Computed values

Q: What does GFN1-xTB (tight binding) give for tetragonal PtS in P4_2/mmc, no. 131 (remark: doubtful: it relaxed to a cell whose proportions differ from the given one's by over 8%)?
A: The cell volume is 74.54 Å³ and the number of formula units Z is 2.

Q: What does PBEsol give for trigonal MoNb3Ti2C4 in P3m1, no. 156?
A: The cell volume (Z = 1) is 124.3 Å³ and the volume per atom is 12.43 Å³.

Task: estimate the PET-OMATPES (a learned potential that was trained on r²SCAN), at its own relaxed structure and not DFT's result for tetragonal KO2.
Answer: cell volume 100.4 Å³ and number of formula units Z 2

Q: What does r²SCAN+rVV10 give for orthorhombic Sn4SSe3 in Pmm2, no. 25?
A: The cell volume is 211.8 Å³ and the number of formula units Z is 1.

Task: estimate the HSE06+D3 result for γ-H4NBr.
Answer: cell volume 134.5 Å³, number of formula units Z 2 and volume per atom 11.21 Å³

Q: What does r2SCAN give for hexagonal ZnNiCa in P6_3/mmc, no. 194?
A: The cell volume is 116.9 Å³ and the number of formula units Z is 2.

Q: What does r2SCAN give for Au4SnSb3 in Pm-3m?
A: The cell volume (Z = 1) is 185.1 Å³ and the volume per atom is 23.14 Å³.

Q: What does PET-OMAD-S (machine-learned potential) give for cubic Rh2Sr in Fd-3m, no. 227?
A: The cell volume is 441.3 Å³ and the number of formula units Z is 8.

Q: What does PBEsol give for Cu3Cd2AsO6 in C2/m?
A: The cell volume (24 atoms) is 310.6 Å³.

Task: estimate the PBEsol result for L12 Pt3Zn in Pm-3m.
Answer: cell volume 58.16 Å³ and number of atoms in the cell 4

Q: What does r2SCAN give for tetragonal AgCsF2 in P4/mmm, no. 123?
A: The cell volume (4 atoms) is 98.88 Å³.

Q: What does HSE06 give for NiAs-type PtSn in P63/mmc?
A: The cell volume (4 atoms) is 80.48 Å³ and the volume per atom is 20.12 Å³.

Task: estimate the r2SCAN result for hexagonal NiMoP in P-62m, no. 189.
Answer: cell volume (Z = 3) 109.2 Å³

Task: estimate the PET-OMAD-S (machine-learned potential) result for rhombohedral Sn3CdTe4 in R-3m, no. 166.
Answer: cell volume (hexagonal axes, 48 atoms) 1433 Å³

Task: estimate the SevenNet-0+D3(BJ) (machine-learned potential) result for monoclinic YNa3P2O8 in C2/m, no. 12.
Answer: cell volume 347.1 Å³ and number of formula units Z 2

Task: estimate the r2SCAN result for monoclinic In2CaBaAsP in C2/m, no. 12.
Answer: cell volume 688.6 Å³ and number of formula units Z 4

Task: estimate the CHGNet 0.3.0 (machine-learned potential) result for rhombohedral NiCoO3 in R-3, no. 148.
Answer: cell volume (hexagonal axes) 283.2 Å³ and number of formula units Z 6

Task: estimate the r2SCAN result for hexagonal WAlN2 in P-6m2, no. 187.
Answer: cell volume 114.6 Å³ and number of atoms in the cell 12

Task: estimate the r2SCAN result for orthorhombic HgYTlTe3 in Cmcm, no. 63.
Answer: cell volume (Z = 4) 804.5 Å³

Task: estimate the r²SCAN+rVV10 result for Ba2ZnGeSb in Pbcm.
Answer: cell volume 667.0 Å³ and number of atoms in the cell 20

Q: What does r2SCAN give for orthorhombic Hg2Li2S3 in Fmm2, no. 42?
A: The cell volume (28 atoms) is 667.8 Å³.

Task: estimate the PET-OMat-S (machine-learned potential) result for rhombohedral CoFe4Mn2 in R3m, no. 160.
Answer: cell volume (hexagonal axes) 228.5 Å³ and number of formula units Z 3

Q: What does r²SCAN+rVV10 give for monoclinic AlBa2GeP in P2_1/m, no. 11?
A: The cell volume is 323.9 Å³ and the number of formula units Z is 2.

Task: estimate the PBEsol result for ScInN2 in P-3m1.
Answer: cell volume 142.1 Å³ and number of formula units Z 3

Task: estimate the r²SCAN+rVV10 result for orthorhombic CoZrGe in Pnma, no. 62.
Answer: cell volume (12 atoms) 185.6 Å³

Task: estimate the r²SCANh result for monoclinic In2Ag2TeSe3 in C2, no. 5.
Answer: cell volume 469.9 Å³ and number of atoms in the cell 16

Q: What does LDA give for TiSe in P63/mmc?
A: The cell volume (Z = 2) is 64.20 Å³.

Q: What does PBEsol give for Ni2MnGa in I4/mmm?
A: The cell volume (Z = 2) is 92.72 Å³.

Q: What does MACE-MPA-0 (machine-learned potential) give for rhombohedral BiKO2 in R-3m, no. 166?
A: The cell volume (hexagonal axes) is 218.6 Å³ and the number of atoms in the cell is 12.

Task: estimate the r2SCAN result for tetragonal ordered InP0.2As0.8 in I-4m2, no. 119.
Answer: cell volume 558.3 Å³ and number of atoms in the cell 20

Q: What does PBEsol give for orthorhombic Ru2W2NbTa3 in Pmm2, no. 25?
A: The cell volume is 128.0 Å³ and the number of atoms in the cell is 8.

Q: What does r²SCAN+rVV10 give for orthorhombic PtNiW2 in Pmmm, no. 47?
A: The cell volume (Z = 1) is 56.50 Å³.